Simulation summary

We ran MACE-MPA-0 (machine-learned potential) on Ta₄TiVFe₂ (space group P4/mmm, No. 123) and found that its conventional cell volume is 124.6 Å³ and its number of atoms in the cell is 8.